Calculated properties

We ran WC on CsSnF3 (cesium trifluorostannate) [Pm-3m, No. 221] and found that its cell volume V (5 atoms) is 103.4 Å³ and its volume per atom is 20.68 Å³.

When Al4In2P3Sb3 [P3m1, No. 156] is calculated with PBEsol, the unit cell volume (Z = 1) is 315.2 Å³ and the volume per atom is 26.26 Å³.

When antiperovskite Fe2NNi2 [P4/mmm, No. 123] is calculated with PBEsol, the cell volume V (Z = 1) is 50.74 Å³.

We ran HSE06 on Cu6TiY [Pmm2, No. 25] and found that its cell volume (8 atoms) is 117.8 Å³.